{"formula": "beta-GaSe", "xc": "r2SCAN+rVV10 shifted to the HSE06 gap", "theoretical offset of the absorption onset above the band gap [eV]": 0.24, "photon energy at which the direct absorption coefficient reaches 10 μm⁻¹ [eV]": 3.55, "direct contribution to the absorption coefficient at 589 nm [per μm]": 0.95, "ideal solar cell efficiency η (thickness L = 0.5 μm, direct absorption) [%]": 17.5}
{"formula": "BaSrSbI", "sg": "R3m", "xc": "r2SCAN+rVV10 shifted to the HSE06 gap", "theoretical offset of the absorption onset above the band gap [eV]": 0.15, "photon energy at which the direct absorption coefficient reaches 10 μm⁻¹ [eV]": 2.30, "direct contribution to the absorption coefficient at 589 nm [per μm]": 6.1, "ideal solar cell efficiency η (thickness L = 0.5 μm, direct absorption) [%]": 21.7}
{"formula": "Cd₃Ga₂Te₆", "sg": "C2", "xc": "r2SCAN+rVV10 shifted to the HSE06 gap", "theoretical offset of the absorption onset above the band gap [eV]": 0.08, "photon energy at which the direct absorption coefficient reaches 10 μm⁻¹ [eV]": 2.52, "direct contribution to the absorption coefficient at 589 nm [per μm]": 4.5, "ideal solar cell efficiency η (thickness L = 0.5 μm, direct absorption) [%]": 28.0}
{"formula": "RbTb2Ag3Te5", "sg": "Cmcm", "xc": "r2SCAN+rVV10 shifted to the HSE06 gap", "remark": "4f levels left out", "theoretical offset of the absorption onset above the band gap [eV]": 0.51, "photon energy at which the direct absorption coefficient reaches 10 μm⁻¹ [eV]": 2.48, "direct contribution to the absorption coefficient at 589 nm [per μm]": 2.0, "ideal solar cell efficiency η (thickness L = 0.5 μm, direct absorption) [%]": 16.4}
{"formula": "BiCo₄O₈", "sg": "C2/m", "xc": "r2SCAN+U shifted to the HSE06 gap", "theoretical offset of the absorption onset above the band gap [eV]": 0.49, "photon energy at which the direct absorption coefficient reaches 10 μm⁻¹ [eV]": 2.50, "direct contribution to the absorption coefficient at 589 nm [per μm]": 0.33, "ideal solar cell efficiency η (thickness L = 0.5 μm, direct absorption) [%]": 14.2}
{"formula": "Cu₂HfSeS₂", "sg": "C2/m", "xc": "r2SCAN shifted to the HSE06 gap", "theoretical offset of the absorption onset above the band gap [eV]": 0.35, "photon energy at which the direct absorption coefficient reaches 10 μm⁻¹ [eV]": 2.48, "direct contribution to the absorption coefficient at 589 nm [per μm]": 6.1, "ideal solar cell efficiency η (thickness L = 0.5 μm, direct absorption) [%]": 20.1}
{"formula": "LiCl₂", "sg": "P-1", "xc": "r2SCAN+rVV10 shifted to the HSE06 gap", "theoretical offset of the absorption onset above the band gap [eV]": 0.24, "photon energy at which the direct absorption coefficient reaches 10 μm⁻¹ [eV]": 4.58, "direct contribution to the absorption coefficient at 589 nm [per μm]": 0.00, "ideal solar cell efficiency η (thickness L = 0.5 μm, direct absorption) [%]": 0.0}
{"formula": "Cs3Ir2O6", "sg": "R-3", "xc": "r2SCAN shifted to the HSE06 gap", "theoretical offset of the absorption onset above the band gap [eV]": 0.01, "photon energy at which the direct absorption coefficient reaches 10 μm⁻¹ [eV]": 1.23, "direct contribution to the absorption coefficient at 589 nm [per μm]": 12, "ideal solar cell efficiency η (thickness L = 0.5 μm, direct absorption) [%]": 30.6}
{"formula": "Ca₃Cu₂Zn₂P₄", "sg": "P-3m1", "xc": "r2SCAN shifted to the HSE06 gap", "theoretical offset of the absorption onset above the band gap [eV]": 1.65, "photon energy at which the direct absorption coefficient reaches 10 μm⁻¹ [eV]": 2.63, "direct contribution to the absorption coefficient at 589 nm [per μm]": 0.55, "ideal solar cell efficiency η (thickness L = 0.5 μm, direct absorption) [%]": 4.1}
{"formula": "AgBiSnSe₃", "sg": "P2₁/m", "xc": "r2SCAN shifted to the HSE06 gap with spin–orbit coupling", "theoretical offset of the absorption onset above the band gap [eV]": 0.10, "photon energy at which the direct absorption coefficient reaches 10 μm⁻¹ [eV]": 1.33, "direct contribution to the absorption coefficient at 589 nm [per μm]": 54, "ideal solar cell efficiency η (thickness L = 0.5 μm, direct absorption) [%]": 27.8}
{"formula": "CsRh₅S₈", "sg": "C2/m", "xc": "r2SCAN shifted to the HSE06 gap", "theoretical offset of the absorption onset above the band gap [eV]": 0.35, "photon energy at which the direct absorption coefficient reaches 10 μm⁻¹ [eV]": 1.85, "direct contribution to the absorption coefficient at 589 nm [per μm]": 21, "ideal solar cell efficiency η (thickness L = 0.5 μm, direct absorption) [%]": 21.2}
{"formula": "PbO₂", "sg": "P2₁/m", "xc": "r2SCAN+rVV10 shifted to the HSE06 gap", "theoretical offset of the absorption onset above the band gap [eV]": 0.06, "photon energy at which the direct absorption coefficient reaches 10 μm⁻¹ [eV]": 3.09, "direct contribution to the absorption coefficient at 589 nm [per μm]": 0.00, "ideal solar cell efficiency η (thickness L = 0.5 μm, direct absorption) [%]": 14.6}
{"formula": "α-WO₃", "sg": "P4/ncc", "xc": "r2SCAN shifted to the HSE06 gap", "theoretical offset of the absorption onset above the band gap [eV]": 0.36, "photon energy at which the direct absorption coefficient reaches 10 μm⁻¹ [eV]": 3.01, "direct contribution to the absorption coefficient at 589 nm [per μm]": 0.00, "ideal solar cell efficiency η (thickness L = 0.5 μm, direct absorption) [%]": 9.9}
{"formula": "NaLi₂AcAs₂", "sg": "P-3m1", "xc": "r2SCAN shifted to the HSE06 gap", "theoretical offset of the absorption onset above the band gap [eV]": 0.47, "photon energy at which the direct absorption coefficient reaches 10 μm⁻¹ [eV]": 2.02, "direct contribution to the absorption coefficient at 589 nm [per μm]": 13, "ideal solar cell efficiency η (thickness L = 0.5 μm, direct absorption) [%]": 18.5}
{"formula": "Sr₆N₂Te₃", "sg": "R-3c", "xc": "r2SCAN+rVV10 shifted to the HSE06 gap", "theoretical offset of the absorption onset above the band gap [eV]": 0.37, "photon energy at which the direct absorption coefficient reaches 10 μm⁻¹ [eV]": 3.15, "direct contribution to the absorption coefficient at 589 nm [per μm]": 0.00, "ideal solar cell efficiency η (thickness L = 0.5 μm, direct absorption) [%]": 6.6}
{"formula": "In₂SiSe₃", "sg": "P-1", "xc": "r2SCAN+rVV10 shifted to the HSE06 gap", "theoretical offset of the absorption onset above the band gap [eV]": 0.31, "photon energy at which the direct absorption coefficient reaches 10 μm⁻¹ [eV]": 1.78, "direct contribution to the absorption coefficient at 589 nm [per μm]": 19, "ideal solar cell efficiency η (thickness L = 0.5 μm, direct absorption) [%]": 23.2}